Simulation summary

compound	space group	case	method	remark	result
beta-Ga2O3	C2/m	Ge on Ga's site next to Sn on Ga's site	PBE0	-	binding energy (Ge_Ga[+] + Sn_Ga[+] ⇌ (Ge_Ga–Sn_Ga)[2+], energy released on pairing) -0.37 eV
zinc-blende GaAs	-	C-vacancy pair (CAs–VGa)	HSE06 hybrid DFT	C_As–v_Ga(0) can rearrange into a lower defect; the host may rearrange around C_As–v_Ga(0); C_As–v_Ga can rearrange into a lower defect; v_Ga can rearrange into a lower defect	binding energy (C_As[-] + V_Ga[0] + h⁺ ⇌ (C_As–V_Ga)[0], energy released on pairing) 0.08 eV
Si2N2O	Cmc21	O on N's site next to a vacancy of N	PBE0	v_N can rearrange into a lower defect	binding energy (O_N[+] + V_N[+] ⇌ (O_N–V_N)[2+], energy released on pairing) -0.46 eV; binding energy (O_N[+] + V_N[-] ⇌ (O_N–V_N)[0], energy released on pairing) 2.22 eV; binding energy (O_N[0] + V_N[-] ⇌ (O_N–V_N)[-], energy released on pairing) 1.62 eV; binding energy (O_N[-] + V_N[-] ⇌ (O_N–V_N)[2-], energy released on pairing) 0.55 eV
2H-WSe2	P63/mmc	P on Se's site next to a vacancy of Se	HSE06 hybrid DFT	-	binding energy (P_Se[0] + V_Se[0] ⇌ (P_Se–V_Se)[0], energy released on pairing) 0.14 eV
diamond cubic Si	Fd-3m	As-Pt pair (AsSi–PtSi)	HSE06 hybrid DFT	-	binding energy (As_Si[+] + Pt_Si[0] ⇌ (As_Si–Pt_Si)[+], energy released on pairing) 0.52 eV; binding energy (As_Si[+] + Pt_Si[-] ⇌ (As_Si–Pt_Si)[0], energy released on pairing) 0.76 eV; binding energy (As_Si[+] + Pt_Si[-] + e⁻ ⇌ (As_Si–Pt_Si)[-], energy released on pairing) 0.90 eV
hexagonal La2O3	-	Si-vacancy pair (SiLa–VLa)	PBE0	the host may rearrange around Si_La–v_La(-4); Si_La–v_La(-4) may not be converged; Si_La–v_La can rearrange into a lower defect	binding energy (Si_La[-] + V_La[3-] ⇌ (Si_La–V_La)[4-], energy released on pairing) 0.28 eV
4H-SiC	-	As-Ge pair (AsSi–GeSi)	HSE06 hybrid DFT	-	binding energy (As_Si[+] + Ge_Si[0] ⇌ (As_Si–Ge_Si)[+], energy released on pairing) 0.00 eV
2H-MoS2	-	F-vacancy pair (FS–VMo)	r2SCAN meta-GGA	-	binding energy (F_S[+] + V_Mo[-] ⇌ (F_S–V_Mo)[0], energy released on pairing) 1.89 eV; binding energy (F_S[0] + V_Mo[-] ⇌ (F_S–V_Mo)[-], energy released on pairing) 2.26 eV; binding energy (F_S[0] + V_Mo[2-] ⇌ (F_S–V_Mo)[2-], energy released on pairing) 2.10 eV
monoclinic ZrO2	-	C-Y pair (CO–YZr)	PBE0	C_O–Y_Zr(+5) may not be converged; C_O(+6) may not be converged	binding energy (C_O[6+] + Y_Zr[-] ⇌ (C_O–Y_Zr)[5+], energy released on pairing) 1.43 eV
alpha-quartz SiO2	P3221	Al on Si's site next to interstitial F	HSE06 hybrid DFT	Al_Si–F_i can rearrange into a lower defect; F_i can rearrange into a lower defect	binding energy (Al_Si[-] + F_i[0] ⇌ (Al_Si–F_i)[-], energy released on pairing) 0.45 eV; binding energy (Al_Si[-] + F_i[-] ⇌ (Al_Si–F_i)[2-], energy released on pairing) -1.04 eV
ordered Hf0.5Zr0.5O2	Pc	Al-H pair (Al_Zr–H_i), atomically ordered alloy	HSE06 hybrid DFT	the host may rearrange around Al_Zr(+1)	binding energy (Fermi level at the host's own trapped hole's level, energy released on pairing) 0.10 eV
monoclinic HfO2	P21/c	C-C pair (CO–CO)	HSE06 hybrid DFT	a level of C_O–C_O may be missing	binding energy (Fermi level in the middle of the gap, energy released on pairing) 6.14 eV; binding energy (Fermi level at the conduction band minimum, energy released on pairing) -1.09 eV; binding energy (neutral defects, energy released on pairing) 5.19 eV
wurtzite BeO	P63mc	beryllium divacancy (VBe–VBe)	HSE06 hybrid DFT	v_Be–v_Be(-4) may not be converged; v_Be–v_Be can rearrange into a lower defect	binding energy (Fermi level in the middle of the gap, energy released on pairing) -2.27 eV; binding energy (Fermi level at the conduction band minimum, energy released on pairing) -2.27 eV
MgO	Fm-3m	Na on Mg's site next to Na on Mg's site	HSE06 hybrid DFT	-	binding energy (Fermi level at the valence band maximum, energy released on pairing) 0.59 eV; binding energy (Fermi level in the middle of the gap, energy released on pairing) -0.41 eV; binding energy (Fermi level at the conduction band minimum, energy released on pairing) -0.41 eV; binding energy (neutral defects, energy released on pairing) 0.59 eV
β-Si3N4	P63/m	Hf-vacancy pair (HfSi–VN)	HSE06 hybrid DFT	-	binding energy (Fermi level at the valence band maximum, energy released on pairing) 1.00 eV; binding energy (Fermi level in the middle of the gap, energy released on pairing) 2.27 eV; binding energy (neutral defects, energy released on pairing) 2.27 eV
ZnGaInO4	P2/m	Al-Sn pair (AlZn–SnIn), atomically ordered alloy	PBE0	-	binding energy (Al_Zn[+] + Sn_In[+] ⇌ (Al_Zn–Sn_In)[2+], energy released on pairing) -0.33 eV
rutile GeO2	P42/mnm	N-Si pair (NO–SiGe)	HSE06 hybrid DFT	N_O–Si_Ge(+5) may not be converged; N_O(+5) can rearrange into a lower defect; N_O(+5) may not be converged; the host may rearrange around N_O(+5)	binding energy (N_O[5+] + Si_Ge[0] ⇌ (N_O–Si_Ge)[5+], energy released on pairing) 1.84 eV
corundum (Al2O3)	-	Cl-F pair (ClO–FO)	HSE06 hybrid DFT	the host may rearrange around Cl_O(-1)	binding energy (Cl_O[-] + F_O[-] ⇌ (Cl_O–F_O)[2-], energy released on pairing) 1.65 eV
diamond-cubic Ge	Fd-3m	N on Ge's site next to Si on Ge's site	r2SCAN meta-GGA	-	binding energy (N_Ge[+] + Si_Ge[0] ⇌ (N_Ge–Si_Ge)[+], energy released on pairing) 0.13 eV; binding energy (N_Ge[0] + Si_Ge[0] ⇌ (N_Ge–Si_Ge)[0], energy released on pairing) 0.31 eV; binding energy (N_Ge[-] + Si_Ge[0] ⇌ (N_Ge–Si_Ge)[-], energy released on pairing) 0.42 eV
wurtzite AlN	P63mc	Ga on Al's site next to Mg on Al's site	HSE06 hybrid DFT	-	binding energy (Ga_Al[0] + Mg_Al[0] ⇌ (Ga_Al–Mg_Al)[0], energy released on pairing) 0.02 eV; binding energy (Ga_Al[0] + Mg_Al[-] ⇌ (Ga_Al–Mg_Al)[-], energy released on pairing) -0.02 eV
bixbyite In2O3	Ia-3	Sn-vacancy pair (SnIn–VIn)	HSE06 hybrid DFT	-	binding energy (Sn_In[+] + V_In[3-] ⇌ (Sn_In–V_In)[2-], energy released on pairing) 1.21 eV
h-BN	-	Al-B pair (AlB–BN)	HSE06 hybrid DFT	Al_B–B_N(+4) may not be converged; B_N(+1) may not be converged	binding energy (Fermi level at the valence band maximum, energy released on pairing) 3.28 eV
wurtzite GaN	-	As-S pair (AsN–SN)	r2SCAN meta-GGA	-	binding energy (As_N[+] + S_N[+] ⇌ (As_N–S_N)[2+], energy released on pairing) -0.29 eV; binding energy (As_N[0] + S_N[+] ⇌ (As_N–S_N)[+], energy released on pairing) -0.03 eV
bixbyite Sc2O3	-	Zr-vacancy pair (ZrSc–VSc)	r2SCAN meta-GGA	-	binding energy (Zr_Sc[+] + V_Sc[3-] ⇌ (Zr_Sc–V_Sc)[2-], energy released on pairing) 0.97 eV
HfSiO4	I41/amd	F-Ti pair (FO–TiHf)	HSE06 hybrid DFT	-	binding energy (Fermi level at the valence band maximum, energy released on pairing) 0.20 eV; binding energy (Fermi level in the middle of the gap, energy released on pairing) 0.67 eV; binding energy (neutral defects, energy released on pairing) 3.27 eV
zinc-blende Si0.5Ge0.5	-	P-P pair (PGe–PGe), atomically ordered alloy	HSE06 hybrid DFT	P_Ge–P_Ge(0) can rearrange into a lower defect; P_Ge–P_Ge can rearrange into a lower defect	binding energy (P_Ge[+] + P_Ge[+] + 2 e⁻ ⇌ (P_Ge–P_Ge)[0], energy released on pairing) -0.05 eV
wurtzite ZnO	P63mc	Al-F pair (AlZn–FO)	HSE06 hybrid DFT	-	binding energy (Fermi level at the valence band maximum, energy released on pairing) -0.80 eV; binding energy (Fermi level in the middle of the gap, energy released on pairing) -0.80 eV; binding energy (Fermi level at the conduction band minimum, energy released on pairing) -0.80 eV; binding energy (neutral defects, energy released on pairing) -0.80 eV
rutile (TiO2)	-	Nb-vacancy pair (NbTi–VTi)	HSE06 hybrid DFT	sensitive to the host's soft mode	binding energy (Fermi level in the middle of the gap, energy released on pairing) 0.32 eV; binding energy (Fermi level at the host's own trapped electron's level, energy released on pairing) 0.21 eV
zinc-blende ZnS	-	Ag-Cl pair (AgZn–ClS)	HSE06 hybrid DFT	-	binding energy (Ag_Zn[0] + Cl_S[+] ⇌ (Ag_Zn–Cl_S)[+], energy released on pairing) 0.35 eV; binding energy (Ag_Zn[-] + Cl_S[+] ⇌ (Ag_Zn–Cl_S)[0], energy released on pairing) 0.75 eV
rhombohedral perovskite AlLaO3	-	Hf-vacancy pair (HfAl–VO)	HSE06 hybrid DFT	-	binding energy (Hf_Al[+] + V_O[2+] ⇌ (Hf_Al–V_O)[3+], energy released on pairing) -1.04 eV; binding energy (Hf_Al[+] + V_O[+] ⇌ (Hf_Al–V_O)[2+], energy released on pairing) -0.36 eV; binding energy (Hf_Al[+] + V_O[0] ⇌ (Hf_Al–V_O)[+], energy released on pairing) 0.08 eV
cubic InP	F-43m	P-Sn pair (PIn–SnIn)	HSE06 hybrid DFT	-	binding energy (P_In[2+] + Sn_In[+] ⇌ (P_In–Sn_In)[3+], energy released on pairing) -0.58 eV; binding energy (P_In[+] + Sn_In[+] ⇌ (P_In–Sn_In)[2+], energy released on pairing) -0.13 eV; binding energy (P_In[0] + Sn_In[+] ⇌ (P_In–Sn_In)[+], energy released on pairing) 0.28 eV